{"compound": "SiBOxNy glass (Si:B = 78:22, O:N = 64:36)", "method": "r2SCAN+rVV10", "remark": "a learned potential made the glass", "harmonic specific heat at 500 K [kJ/(kg K)]": 1.01, "harmonic specific heat at 600 K [kJ/(kg K)]": 1.08}
{"compound": "Si0.65C0.08N0.18O0.09 glass (2.671 g/cc)", "method": "r2SCAN+rVV10", "remark": "a learned potential made the glass", "harmonic specific heat at 100 K [kJ/(kg K)]": 0.235, "harmonic specific heat at 150 K [kJ/(kg K)]": 0.400, "harmonic specific heat at 200 K [kJ/(kg K)]": 0.536, "harmonic specific heat at 250 K [kJ/(kg K)]": 0.642, "harmonic specific heat at 300 K [kJ/(kg K)]": 0.725, "harmonic specific heat at 400 K [kJ/(kg K)]": 0.839}
{"compound": "Co0.89Hf0.11 glass", "method": "r2SCAN", "remark": "a learned potential made the glass; some cells are partly ordered", "harmonic specific heat at 500 K [kJ/(kg K)]": 0.336, "harmonic specific heat at 600 K [kJ/(kg K)]": 0.339}
{"compound": "Fe0.83Co0.05P0.12 glass", "method": "r2SCAN", "remark": "a learned potential made the glass", "harmonic specific heat at 500 K [kJ/(kg K)]": 0.455, "harmonic specific heat at 600 K [kJ/(kg K)]": 0.460}
{"compound": "Co0.72Ta0.16B0.12 glass", "method": "r2SCAN", "remark": "a learned potential made the glass", "harmonic specific heat at 100 K [kJ/(kg K)]": 0.177, "harmonic specific heat at 150 K [kJ/(kg K)]": 0.238, "harmonic specific heat at 200 K [kJ/(kg K)]": 0.272, "harmonic specific heat at 250 K [kJ/(kg K)]": 0.292, "harmonic specific heat at 300 K [kJ/(kg K)]": 0.305, "harmonic specific heat at 400 K [kJ/(kg K)]": 0.320}
{"compound": "Hf0.52Al0.35Ti0.13O1.825 glass", "method": "r2SCAN+rVV10", "remark": "a learned potential made the glass", "harmonic specific heat at 500 K [kJ/(kg K)]": 0.445, "harmonic specific heat at 600 K [kJ/(kg K)]": 0.463}
{"compound": "amorphous Zn69In24W7 oxide", "method": "r2SCAN+rVV10", "remark": "a learned potential made the glass", "harmonic specific heat at 500 K [kJ/(kg K)]": 0.486, "harmonic specific heat at 600 K [kJ/(kg K)]": 0.500}
{"compound": "SiLaOxNy glass (Si:La = 78:22, O:N = 53:47)", "method": "r2SCAN+rVV10", "remark": "a learned potential made the glass", "harmonic specific heat at 500 K [kJ/(kg K)]": 0.672, "harmonic specific heat at 600 K [kJ/(kg K)]": 0.713}
{"compound": "amorphous Si64C17N11O8 at 2.235 g/cm³", "method": "r2SCAN+rVV10", "remark": "a learned potential made the glass", "harmonic specific heat at 500 K [kJ/(kg K)]": 0.930, "harmonic specific heat at 600 K [kJ/(kg K)]": 0.973}
{"compound": "amorphous Si90Zr10 oxynitride with 20% N", "method": "r2SCAN+rVV10", "remark": "a learned potential made the glass", "harmonic specific heat at 100 K [kJ/(kg K)]": 0.225, "harmonic specific heat at 150 K [kJ/(kg K)]": 0.363, "harmonic specific heat at 200 K [kJ/(kg K)]": 0.482, "harmonic specific heat at 250 K [kJ/(kg K)]": 0.583, "harmonic specific heat at 300 K [kJ/(kg K)]": 0.667, "harmonic specific heat at 400 K [kJ/(kg K)]": 0.795}
{"compound": "Ge0.17As0.28Se0.55 glass", "method": "r2SCAN+rVV10", "remark": "a learned potential made the glass", "harmonic specific heat at 500 K [kJ/(kg K)]": 0.318, "harmonic specific heat at 600 K [kJ/(kg K)]": 0.320}
{"compound": "B-H-C-N glass (29 at.% H, 15 at.% C and 10 at.% N, balance B, 1.851 g/cc)", "method": "r2SCAN+rVV10", "remark": "a learned potential made the glass", "harmonic specific heat at 100 K [kJ/(kg K)]": 0.224, "harmonic specific heat at 150 K [kJ/(kg K)]": 0.440, "harmonic specific heat at 200 K [kJ/(kg K)]": 0.677, "harmonic specific heat at 250 K [kJ/(kg K)]": 0.913, "harmonic specific heat at 300 K [kJ/(kg K)]": 1.14, "harmonic specific heat at 400 K [kJ/(kg K)]": 1.51}
{"compound": "BSiOxNy glass (B:Si = 54:46, O:N = 75:25)", "method": "r2SCAN+rVV10", "remark": "a learned potential made the glass", "harmonic specific heat at 500 K [kJ/(kg K)]": 1.09, "harmonic specific heat at 600 K [kJ/(kg K)]": 1.18}
{"compound": "amorphous Co42Fe39B19", "method": "r2SCAN", "remark": "a learned potential made the glass", "harmonic specific heat at 500 K [kJ/(kg K)]": 0.487, "harmonic specific heat at 600 K [kJ/(kg K)]": 0.495}
{"compound": "amorphous Al75Mg25 oxynitride with 10% N", "method": "r2SCAN+rVV10", "remark": "a learned potential made the glass", "harmonic specific heat at 500 K [kJ/(kg K)]": 1.03, "harmonic specific heat at 600 K [kJ/(kg K)]": 1.08}
{"compound": "Ta0.5Ti0.35Bi0.15O2.175 glass", "method": "r2SCAN+rVV10", "remark": "a learned potential made the glass", "harmonic specific heat at 500 K [kJ/(kg K)]": 0.403, "harmonic specific heat at 600 K [kJ/(kg K)]": 0.418}
{"compound": "Ge0.16Si0.13As0.29Te0.42 glass", "method": "r2SCAN+rVV10", "remark": "a learned potential made the glass", "harmonic specific heat at 100 K [kJ/(kg K)]": 0.189, "harmonic specific heat at 150 K [kJ/(kg K)]": 0.224, "harmonic specific heat at 200 K [kJ/(kg K)]": 0.243, "harmonic specific heat at 250 K [kJ/(kg K)]": 0.253, "harmonic specific heat at 300 K [kJ/(kg K)]": 0.259, "harmonic specific heat at 400 K [kJ/(kg K)]": 0.266}
{"compound": "Ti0.85Pb0.08Nb0.07O1.955 glass", "method": "r2SCAN+rVV10", "remark": "a learned potential made the glass", "harmonic specific heat at 100 K [kJ/(kg K)]": 0.215, "harmonic specific heat at 150 K [kJ/(kg K)]": 0.340, "harmonic specific heat at 200 K [kJ/(kg K)]": 0.439, "harmonic specific heat at 250 K [kJ/(kg K)]": 0.513, "harmonic specific heat at 300 K [kJ/(kg K)]": 0.568, "harmonic specific heat at 400 K [kJ/(kg K)]": 0.639}
{"compound": "C-H glass (24 at.% H, balance C, 2.646 g/cc)", "method": "r2SCAN+rVV10", "remark": "a learned potential made the glass; the glass is under strong stress", "harmonic specific heat at 100 K [kJ/(kg K)]": 0.0868, "harmonic specific heat at 150 K [kJ/(kg K)]": 0.216, "harmonic specific heat at 200 K [kJ/(kg K)]": 0.376, "harmonic specific heat at 250 K [kJ/(kg K)]": 0.553, "harmonic specific heat at 300 K [kJ/(kg K)]": 0.735, "harmonic specific heat at 400 K [kJ/(kg K)]": 1.08}
{"compound": "Co0.84Zr0.16 glass", "method": "r2SCAN", "remark": "a learned potential made the glass; some cells are partly ordered", "harmonic specific heat at 500 K [kJ/(kg K)]": 0.379, "harmonic specific heat at 600 K [kJ/(kg K)]": 0.382}
{"compound": "amorphous Zn64Ge30In6 oxide", "method": "r2SCAN+rVV10", "remark": "a learned potential made the glass", "harmonic specific heat at 100 K [kJ/(kg K)]": 0.224, "harmonic specific heat at 150 K [kJ/(kg K)]": 0.319, "harmonic specific heat at 200 K [kJ/(kg K)]": 0.391, "harmonic specific heat at 250 K [kJ/(kg K)]": 0.445, "harmonic specific heat at 300 K [kJ/(kg K)]": 0.485, "harmonic specific heat at 400 K [kJ/(kg K)]": 0.536}
{"compound": "Sn0.37Ga0.35In0.28O1.69 glass", "method": "r2SCAN+rVV10", "remark": "a learned potential made the glass", "harmonic specific heat at 100 K [kJ/(kg K)]": 0.170, "harmonic specific heat at 150 K [kJ/(kg K)]": 0.252, "harmonic specific heat at 200 K [kJ/(kg K)]": 0.316, "harmonic specific heat at 250 K [kJ/(kg K)]": 0.364, "harmonic specific heat at 300 K [kJ/(kg K)]": 0.399, "harmonic specific heat at 400 K [kJ/(kg K)]": 0.444}
{"compound": "Hf0.48Y0.35Al0.11Ti0.06O1.77 glass", "method": "r2SCAN+rVV10", "remark": "a learned potential made the glass", "harmonic specific heat at 100 K [kJ/(kg K)]": 0.143, "harmonic specific heat at 150 K [kJ/(kg K)]": 0.217, "harmonic specific heat at 200 K [kJ/(kg K)]": 0.274, "harmonic specific heat at 250 K [kJ/(kg K)]": 0.317, "harmonic specific heat at 300 K [kJ/(kg K)]": 0.348, "harmonic specific heat at 400 K [kJ/(kg K)]": 0.387}
{"compound": "In0.68Sn0.32O1.66 glass", "method": "r2SCAN+rVV10", "remark": "a learned potential made the glass", "harmonic specific heat at 500 K [kJ/(kg K)]": 0.421, "harmonic specific heat at 600 K [kJ/(kg K)]": 0.434}
{"compound": "amorphous In18Sb6Se76", "method": "r2SCAN+rVV10", "remark": "a learned potential made the glass", "harmonic specific heat at 500 K [kJ/(kg K)]": 0.279, "harmonic specific heat at 600 K [kJ/(kg K)]": 0.281}
{"compound": "amorphous Ge34As15Se51", "method": "r2SCAN+rVV10", "remark": "a learned potential made the glass", "harmonic specific heat at 500 K [kJ/(kg K)]": 0.321, "harmonic specific heat at 600 K [kJ/(kg K)]": 0.323}
{"compound": "amorphous Fe76B16Y8", "method": "r2SCAN", "remark": "a learned potential made the glass", "harmonic specific heat at 500 K [kJ/(kg K)]": 0.462, "harmonic specific heat at 600 K [kJ/(kg K)]": 0.469}
{"compound": "In0.58Sn0.33Ga0.09O1.67 glass", "method": "r2SCAN+rVV10", "remark": "a learned potential made the glass", "harmonic specific heat at 100 K [kJ/(kg K)]": 0.163, "harmonic specific heat at 150 K [kJ/(kg K)]": 0.239, "harmonic specific heat at 200 K [kJ/(kg K)]": 0.297, "harmonic specific heat at 250 K [kJ/(kg K)]": 0.340, "harmonic specific heat at 300 K [kJ/(kg K)]": 0.371, "harmonic specific heat at 400 K [kJ/(kg K)]": 0.411}
{"compound": "Al0.51Si0.2Y0.15La0.14O1.6 glass", "method": "r2SCAN+rVV10", "remark": "a learned potential made the glass", "harmonic specific heat at 100 K [kJ/(kg K)]": 0.208, "harmonic specific heat at 150 K [kJ/(kg K)]": 0.327, "harmonic specific heat at 200 K [kJ/(kg K)]": 0.426, "harmonic specific heat at 250 K [kJ/(kg K)]": 0.504, "harmonic specific heat at 300 K [kJ/(kg K)]": 0.566, "harmonic specific heat at 400 K [kJ/(kg K)]": 0.652}
{"compound": "C-H glass (49 at.% H, balance C, 2.213 g/cc)", "method": "r2SCAN+rVV10", "remark": "a learned potential made the glass; the glass is under strong stress", "harmonic specific heat at 500 K [kJ/(kg K)]": 1.69, "harmonic specific heat at 600 K [kJ/(kg K)]": 1.99}